crystal & symmetry & system & functional & remark & result & experiment \\
\hline
C4H6N4O4 & P-1, #2 & - & r2SCAN+rVV10 & - & average Bader volume per C atom 5.7 Å3; average Bader volume per H atom 2.4 Å3; average Bader volume per O atom 15.6 Å3; average Bader volume per N atom 13.5 Å3 & - \\
AlMo2V2 & C2/m, #12 & - & DFT (r2SCAN) & - & average net Bader charge per V atom 0.51 e; average net Bader charge per Mo atom -0.80 e; average net Bader charge per Al atom 0.59 e & - \\
GaPd2Pt & P4/mmm, #123 & - & LAK & - & formation energy per atom -0.4 eV per atom & - \\
HgCdMg2S3Se & Pm, #6 & - & DFT-PBEsol & - & bulk modulus B 56 GPa & - \\
In3AuSr4 & P4/mmm, #123 & - & DFT (r2SCAN) & - & ρλ along the worst axis 23.9 ×10⁻¹⁶ Ω m² & - \\
h-BN & P63/mmc, #194 & V(B) & hybrid DFT (HSE06) & v_B(-3) may not be converged; v_B can rearrange into a lower defect & triple acceptor level (2−/3−) above Ev 4.68 eV; triple acceptor level (2−/3−) below Ec 0.87 eV & - \\
Bi6AuAg & R-3, #148 & - & r2SCAN+rVV10 & - & reflectance at a wavelength of 450 nm 72 %; reflectance at a wavelength of 550 nm 73 %; reflectance at a wavelength of 633 nm 74 %; reflectance at a wavelength of 650 nm 74 % & - \\
VAu4 & I4/m & neutral Au vacancy, Au-rich & DFT (r2SCAN) & - & E_f 0.9 eV & - \\
Cd5B3O9Cl & Cm, #8 & - & DFT (r2SCAN) & - & maximum longitudinal piezoelectric modulus e 0.81 C/m2; maximum longitudinal piezoelectric strain constant 18.9 pC/N; maximum shear piezoelectric coefficient d 31.0 pC/N; absolute value of the hydrostatic piezoelectric modulus dh 8.3 pC/N; maximum longitudinal piezoelectric voltage coefficient g33* 115 mV m/N; maximum thickness-mode electromechanical coupling coefficient k_t² 2.5 % & - \\
B2CS & I-42d, #122 & - & DFT-PBEsol & - & atomic volume 9 Å3/atom & - \\
InSbO4 & I41md & - & DFT (r2SCAN) & - & energy above the convex hull 39 meV/atom; cohesive energy Ec 4.40 eV per atom; crystallographic density Dx 6.78 g/cm³; formation energy E_f calculated with spin–orbit coupling (SOC) -1.676 eV per atom & InSbO4 (tetragonal, P42/mnm): density 6.89 g/cm³ (calculated from lattice parameters) \\
Pd2NiTe2 & Ibam, #72 & dilute Se impurity & DFT (r2SCAN) & it replaces Te; with a chemical potential of -0.4 eV for the replaced atom & solution enthalpy referenced to the pure solute element -0.35 eV & - \\